Al₂InP₃ (Cc), at a temperature of 600 K by DFT-r2SCAN => median mean free path of heat carriers 220 nm, median vg (heat carriers) 3.3 km/s, median phonon lifetime (heat-carrying modes) 57 ps
ScKTeSe (R3m), at a temperature of 600 K by r2SCAN+rVV10 => median mean free path of heat carriers 6.2 nm, median vg (heat carriers) 1.9 km/s, median phonon lifetime (heat-carrying modes) 3.4 ps
Mn3SbTe3 (P63/m), at 300 K by r2SCAN+rVV10 => median mean free path of heat carriers 17 nm, median vg (heat carriers) 1.4 km/s, median phonon lifetime (heat-carrying modes) 12 ps
ZnSeF (C2), at a temperature of 300 K by DFT-r2SCAN => median mean free path of heat carriers 27 nm, median vg (heat carriers) 1.8 km/s, median phonon lifetime (heat-carrying modes) 13 ps
SrGeB₂O₆ (R3̄), at a temperature of 600 K by DFT-r2SCAN => median mean free path of heat carriers 19 nm, median vg (heat carriers) 3.7 km/s, median phonon lifetime (heat-carrying modes) 4.9 ps
La₂GeI₂ (P3̄m1), at a temperature of 300 K by r2SCAN+rVV10 => median mean free path of heat carriers 34 nm, median vg (heat carriers) 1.6 km/s, median phonon lifetime (heat-carrying modes) 18 ps
VKP₂S₇ (C2), at a temperature of 300 K by DFT-r2SCAN => median mean free path of heat carriers 1.5 nm, median vg (heat carriers) 1.5 km/s, median phonon lifetime (heat-carrying modes) 1.0 ps
BaAu2GeSe3S (P1), at 300 K by r2SCAN+rVV10 => median mean free path of heat carriers 10 nm, median vg (heat carriers) 1.2 km/s, median phonon lifetime (heat-carrying modes) 8.7 ps
SC16 gallium arsenide (Pa3̄), at a temperature of 600 K by DFT-r2SCAN => median mean free path of heat carriers 83 nm, median vg (heat carriers) 2.6 km/s, median phonon lifetime (heat-carrying modes) 33 ps
Bi₄Ni₄ZrHf₂ (I4̄2m), at a temperature of 300 K by DFT-r2SCAN => median mean free path of heat carriers 97 nm, median vg (heat carriers) 2.1 km/s, median phonon lifetime (heat-carrying modes) 44 ps
Rh₃CaB₂ (P6/mmm), at a temperature of 300 K by DFT-r2SCAN => median mean free path of heat carriers 31 nm, median vg (heat carriers) 3.1 km/s, median phonon lifetime (heat-carrying modes) 11 ps
Mn5Si3-type Y₅Si₃, at a temperature of 300 K by DFT-r2SCAN => median mean free path of heat carriers 58 nm, median vg (heat carriers) 3.4 km/s, median phonon lifetime (heat-carrying modes) 15 ps
Ag₃NaO₂ (Ibam), at a temperature of 300 K by DFT-r2SCAN => median mean free path of heat carriers 8.0 nm, median vg (heat carriers) 1.4 km/s, median phonon lifetime (heat-carrying modes) 6.2 ps
gallium antimonate (Cmmm), at a temperature of 300 K by DFT-r2SCAN => median mean free path of heat carriers 62 nm, median vg (heat carriers) 4.1 km/s, median phonon lifetime (heat-carrying modes) 14 ps
Ga₃SiCN₃ (Pm), at a temperature of 300 K by DFT-r2SCAN => median mean free path of heat carriers 800 nm, median vg (heat carriers) 4.6 km/s, median phonon lifetime (heat-carrying modes) 150 ps